DFT (PBEsol) gives V2NbHfO8 [Pmmm] (remark: another spin order may be lower) a net magnetic moment of 2.90 μB per formula unit.
r2SCAN+rVV10 predicts that In3AsS3 [Cm] has a net magnetic moment of 0.00 μB per formula unit.
r2SCAN meta-GGA gives Be2PtIr [Fm-3m] a net magnetic moment of 0.00 μB per formula unit.
r2SCAN meta-GGA predicts that Rh5Y8C12 [C2/m] has a net magnetic moment of 0.00 μB per formula unit.